First-principles data

behierite (TaBO<sub>4</sub>), (112) surface, top layer O, then O and TaB, from the bulk band edges | r2SCAN meta-GGA | surface electron affinity 4.15 eV
TiP<sub>2</sub>S<sub>6</sub> (100) (space group Fdd2, #43), top layer a half layer of S, then S, P, a half layer of S and Ti, from the bulk band edges | HSE06 hybrid DFT | surface electron affinity 4.26 eV